* monoclinic BaLaAuSe3 [P21/m, No. 11]: r²SCAN+rVV10 me* along b 0.37 mₑ, me* at 4° from a 0.40 mₑ, electron effective mass me* at 4° from the (001) normal 1.3 mₑ